Simulation summary

| crystal | space group | theory | remark | result |
|---|---|---|---|---|
| Mg2Ge2PSb3 | C2 | optB86b-vdW | - | volume of the conventional unit cell 464.0 Å³; number of atoms in the cell 16 |
| KTlSO4 | #62 | DFT-PBEsol | - | volume of the conventional unit cell (28 atoms) 451.6 Å³ |
| BaCa3SbTe2Cl | Immm | AM05 | - | volume of the conventional unit cell (16 atoms) 539.4 Å³ |
| NbTeI3 | #13 | r2SCAN+rVV10 | - | volume of the conventional unit cell 714.4 Å³; number of formula units Z 4 |
| Na2Ca5I12 | P-1 | DFT-r2SCAN | - | volume of the conventional unit cell (19 atoms) 785.1 Å³ |
| ZrGe | #63 | DFT-PBE | - | volume of the conventional unit cell 172.5 Å³; number of atoms in the cell 8 |
| rhombohedral Bi2Te3 | R-3m | RPBE | it relaxed far from the starting structure | volume of the conventional unit cell (hexagonal axes, Z = 3) 683.4 Å³; volume per atom 45.56 Å³ |
| La4BiSeS2 | #10 | r2SCAN+rVV10 | - | volume of the conventional unit cell (8 atoms) 229.0 Å³ |
| C15 ScNi2 | - | PET-OMat-S (machine-learned potential) | - | volume of the conventional unit cell 327.6 Å³; number of formula units Z 8 |
| RbLiCd2Bi2 | #164 | DFT-PBEsol | - | volume of the conventional unit cell 182.0 Å³; number of formula units Z 1 |
| CdHg2Se3 | #156 | Stillinger-Weber (force field) | - | volume of the conventional unit cell (6 atoms) 168.0 Å³ |
| PdNiAu6 | #139 | DFT-r2SCAN | - | volume of the conventional unit cell 262.1 Å³; number of formula units Z 2; volume per atom 16.38 Å³ |